compound & symmetry & theory & wavenumber of the highest-lying longitudinal polar phonon [cm^-1] \\
\hline
LiTiO(PO4) & Pnma & DFT-r2SCAN & 1187 \\
tetragonal Bi2 Br1 Nd1 O4 & P4/mmm & DFT-r2SCAN & 522 \\
BaZnGaF7 & P21/c & DFT-r2SCAN & 571 \\
monoclinic MgSeO$_{3}$·2H$_{2}$O & P2$_{1}$/c & DFT-r2SCAN & 3620 \\